DFT results

DFT-LDA predicts that the point defect In_Ni in CdI2-type NiO2 (1 in every 9 substituted) (remark: doubtful: it includes the strain energy of another functional's geometry) has an energy of substitution of 0.78 eV.

r2SCAN meta-GGA gives RbLi2Be2H7 in Pnma an average volume of rubidium atoms by Bader partitioning of 27.4 Å³, an average volume of lithium atoms by Bader partitioning of 3.7 Å³, an average volume of beryllium atoms by Bader partitioning of 2.2 Å³ and an average volume of hydrogen atoms by Bader partitioning of 13.6 Å³.